When 3R-silver aluminate is calculated with LDA, the unit cell volume (hexagonal axes, Z = 3) is 128.0 Å³ and the volume per atom is 10.67 Å³. We ran r2SCAN+D3(BJ) on Mo3TaSe4S2Te2 in Cm, #8 and found that its conventional cell volume is 515.8 Å³ and its number of formula units Z is 2.